Calculated properties

Formula  Space group  Functional  Heat of formation [eV atom⁻¹]
ordered La3BiTe1.5Se0.5  C2/m  r2SCAN+rVV10  -1.73